DFT results

We ran r2SCAN + spin-orbit coupling on YMn2Se4 in Cmcm and found that its bound on the energy product is 85 kJ/m³ and its spin magnetisation is 0.68 T.
When Li2HgSiO4 in I-42m is calculated with r²SCAN, the energy above hull is 22 meV/atom, the cohesive energy is 4.59 eV/atom, the density is 5.75 g/cm³ and the formation energy with spin-orbit coupling is -2.129 eV/atom.
When NbRhSn in F-43m is calculated with DD-RSH-CAM with spin-orbit coupling, the calculated excess of the least direct gap over the band gap by DD-RSH-CAM is 0.08 eV.
When Hg3TaF6 in C2/m is calculated with r2SCAN+rVV10, the net magnetic moment is 0.0 μB/atom.
When Ge3S5Se in Cm is calculated with r2SCAN+rVV10, the calculated smallest direct gap is 0.540 eV.
We ran r2SCAN+U shifted to the HSE06 gap on Sr3CoTaO7 in Aea2 and found that its refractive index at long wavelengths is 2.05, its electronic permittivity is 4.22, its refractive index at 589 nm is 2.13, its birefringence at long wavelengths is 0.056, its birefringence at 589 nm is 0.092 and its onset of direct absorption at 1 per μm is 3.00 eV.
When magnesium zirconate in R3c is calculated with derived from first-order quasi-harmonic phonons in HSE06 (with r2SCAN's k-mesh correction), the mismatch between 17 × 10⁻⁶/K and the mean linear thermal expansion at 300 K by HSE06 is 9.00 10⁻⁶/K.
We ran PET-MAD-S 1.6+D3(BJ) (machine-learned potential) on RaSnCl6 in R-3 and found that its shear modulus (Hill average) is 12.29 GPa, its Young's modulus (Hill average) is 31.49 GPa, its elastic constant C11 is 33.41 GPa, its elastic constant C12 is 11.45 GPa, its elastic constant C13 is 18.60 GPa and its elastic constant C33 is 68.41 GPa.
When SrNpZrO6 in P-31c is calculated with r2SCAN shifted to the HSE06 gap, the refractive index at long wavelengths is 1.96, the electronic permittivity is 3.84, the refractive index at 589 nm is 2.00, the birefringence at long wavelengths is 0.187, the birefringence at 589 nm is 0.205 and the Abbe number is 31.
When the (100) surface of Cs2HgGeTe4 in I-42m is calculated with r2SCAN+rVV10, the surface semilocal ionisation energy is 5.12 eV and the surface semilocal electron affinity is 4.53 eV.
When Zr2Nb3Ge4 in P21/c is calculated with r²SCAN, the field gradient Vzz (Zr) is 2.88 ×10²¹ V/m², the field gradient's asymmetry (Zr) is 0.36, the quadrupole coupling size (Zr) is 12.3 MHz and the highest NQR line (Zr) is 3.59 MHz.
We ran r²SCAN on Cs2Rb3IrO6 in C2/m and found that its sizes of spin moments (with spin-orbit coupling, Ir) is 0.70 μB and its net spin moment (with spin-orbit coupling) is 1.86 μB per formula unit.